Computed values

r2SCAN+rVV10 predicts that amorphous Si83Zr17 oxynitride with 16% N (remark: a learned potential made the glass; this method failed its lab check; its conductivities tend to be low) has an AF thermal conductivity at 300 K of 0.818 W m-1 K-1 and a thermal diffusivity α at 300 K of 0.450 mm²/s.